Calculated properties

Formula & Space group & Case & Theory & Remark & Result \\
\hline
Mn3Ir4Ge & No. 187 & - & DFT-r2SCAN & - & formation energy per atom -0.26 eV/atom \\
MgSn3 & No. 221 & - & MACE-MPA-0 (machine-learned potential) & - & lowest optical phonon frequency at Γ (imaginary shown as negative) 30.94 cm-1 \\
C13H10N4S5 & No. 5 & under 2 GPa & r2SCAN+D3(BJ) & - & lattice parameter a 19.29 angstrom; cell length b 5.485 angstrom; unit cell dimension c 6.638 angstrom; volumetric mass density 1.825 g/cm³; average nearest-neighbor distance 1.232 angstrom; distance from nitrogen to the closest atom in its first coordination shell 1.020 angstrom \\
La3NTe3 & C2/m & - & r2SCAN+rVV10 & - & average QTAIM charge of La 1.79 e; average QTAIM charge of N -1.70 e; average QTAIM charge of Te -1.22 e \\
Ag2GeTe3 & No. 36 & free carriers (electrons) & HSE06 + spin-orbit coupling & - & maximum power factor per unit relaxation time (PF/τ) at room temperature 7.8 ×10¹⁰ W/(m K² s); maximum power factor per unit relaxation time (PF/τ) at 600 K 19 ×10¹⁰ W/(m K² s); maximum power factor per unit relaxation time (PF/τ) at 900 K 25 ×10¹⁰ W/(m K² s) \\
Cu3NbSeS3 & No. 160 & free carriers (electrons) & r2SCAN + spin-orbit coupling & - & Seebeck coefficient at 900 K and a carrier concentration of 1e+18 cm⁻³ -750 μV K⁻¹; Seebeck coefficient at 900 K and a carrier concentration of 1e+19 cm⁻³ -552 μV K⁻¹; Seebeck coefficient at 900 K and a carrier concentration of 1e+20 cm⁻³ -354 μV K⁻¹; Seebeck coefficient at 900 K and a carrier concentration of 1e+21 cm⁻³ -162 μV K⁻¹ \\
NaBi2FeO6 & No. 146 & - & r2SCAN+U & - & hole effective mass in the ab plane 2.4 m0; c-axis hole effective mass 1.7 m0 \\
Rh5AgIn4 & No. 123 & - & DFT-r2SCAN & - & DOS at the Fermi level 0.32 per eV per atom \\
BaLa2Ag2Sn2 & R-3m & - & DFT-r2SCAN & - & size of the La NMR quadrupolar coupling CQ 6.40 MHz; highest-frequency La NQR line 1.37 MHz; EFG Vzz (Ag) 1.40 ×10²¹ V/m²; ηQ(Ag) 0.00; EFG Vzz (Sn) -8.94 ×10²¹ V/m²; ηQ(Sn) 0.00 \\
Sr2BiInO6 & No. 14 & - & DFT-r2SCAN & - & mean vibrational wavenumber of the Sr sublattice 133 cm-1; mean vibrational wavenumber of the Bi sublattice 164 cm-1; mean vibrational wavenumber of the In sublattice 177 cm-1; mean vibrational wavenumber of the O sublattice 369 cm-1 \\
AgCuIn2Se4 & No. 121 & - & r2SCAN + spin-orbit coupling & The undoped crystal's own electrons and holes change the coefficient by 10 μV/K or more up to 10¹⁹ per cm³ at 300 K, up to 10²⁰ at 600 K and up to 10²⁰ at 900 K, and the second set's often at heavier doping and lower temperature too. Those values, of which some even have their sign reversed, hang on the gap, and on giving electrons and holes the same relaxation time. r2SCAN usually makes a gap too narrow. HSE06 gives these bands a gap of 0.59 eV & carrier concentration n = p in the undoped material at room temperature 9.5e+17 cm^-3; carrier concentration n = p in the undoped material at 600 K 4.8e+18 cm^-3; carrier concentration n = p in the undoped material at 900 K 1.3e+19 cm^-3 \\
Pd3S8 & No. 2 & - & derived from r2SCAN and from the RPA on formation and cohesion (on r2SCAN's orbitals) & - & formation energy difference (RPA − DFT) 0.064 eV/atom \\